DFT results

[SOGGA] Hf2AuAl intermetallic (space group I4/mmm): cell volume = 145.0 Å³, number of atoms in the cell = 8